First-principles data

| Formula | Space group | System | Theory | Remark | Theoretical energy band gap [eV] | expt. |
|---|---|---|---|---|---|---|
| monoclinic As2Se3 | #14 | uniaxial [001] strain of -2% | DSH | doubtful: the k-points may have missed a band edge, or a crossing of bands | 2.11 | unstrained As2Se3 (P21/c): band gap = 2.1 eV (crystalline) |
| LaPPd | #194 | - | AM05 | - | 0.00 | - |
| KO4Rh2 | #6 | - | DFT-HSE06 | - | 0.00 | - |
| Ag2GeHgSe4 | #82 | - | SCAN | doubtful: the gap is so narrow that the bands may be crossed or inverted | 0.10 | - |